DFT results

Formula  Space group  Method  Remark  Result
NbRu3P2  Pmc21  DFT-r2SCAN  -  stiffness matrix element C44 101 GPa; stiffness matrix element C55 119 GPa; stiffness matrix element C66 105 GPa
Ni2IrSn4  C2/m  DFT-r2SCAN  -  stiffness matrix element C46 13.7 GPa
(NH4)2SnF6  P-3m1  r2SCAN+rVV10  elastically unstable  stiffness matrix element C11 38.6 GPa; stiffness matrix element C12 36.7 GPa; stiffness matrix element C13 22.3 GPa; stiffness matrix element C33 61.9 GPa; stiffness matrix element C44 14.6 GPa; stiffness matrix element C14 9.3 GPa
La2Hf2O7  Cmc21  DFT-r2SCAN  -  stiffness matrix element C44 23.4 GPa; stiffness matrix element C55 93.2 GPa; stiffness matrix element C66 77.8 GPa
Ba2SrMg  P4/mmm  DFT-r2SCAN  -  stiffness matrix element C11 22.0 GPa; stiffness matrix element C12 6.7 GPa; stiffness matrix element C13 8.9 GPa; stiffness matrix element C33 16.8 GPa; stiffness matrix element C44 10.5 GPa; stiffness matrix element C66 10.0 GPa
CoInAl4  Pmma  DFT-r2SCAN  -  stiffness matrix element C11 184 GPa; stiffness matrix element C12 61.8 GPa; stiffness matrix element C13 48.7 GPa; stiffness matrix element C22 150 GPa; stiffness matrix element C23 77.5 GPa; stiffness matrix element C33 165 GPa
HfTi2AlN  Cmcm  DFT-r2SCAN  -  stiffness matrix element C44 99.1 GPa; stiffness matrix element C55 131 GPa; stiffness matrix element C66 135 GPa
Er6NiI10  P-1  r2SCAN+rVV10  -  stiffness matrix element C44 14.6 GPa; stiffness matrix element C55 14.7 GPa; stiffness matrix element C66 15.1 GPa; stiffness matrix element C14 0.2 GPa; stiffness matrix element C15 -0.8 GPa; stiffness matrix element C16 -1.0 GPa
LaAuS2  Pnnm  r2SCAN+rVV10  -  stiffness matrix element C44 22.8 GPa; stiffness matrix element C55 11.0 GPa; stiffness matrix element C66 45.7 GPa
B4C  Cm  DFT-r2SCAN  -  stiffness matrix element C46 36.2 GPa
SrAs2P  C2/m  DFT-r2SCAN  -  stiffness matrix element C46 5.9 GPa
SrRh4B4  P42/n  DFT-r2SCAN  -  stiffness matrix element C11 276 GPa; stiffness matrix element C12 135 GPa; stiffness matrix element C13 168 GPa; stiffness matrix element C33 366 GPa; stiffness matrix element C44 91.8 GPa; stiffness matrix element C66 108 GPa